Calculated properties

Compound, Symmetry, Functional, Conventional cell volume (56 atoms) [Å³]
ZnMo2O4, Fd-3m, HSE06 hybrid DFT, 651.8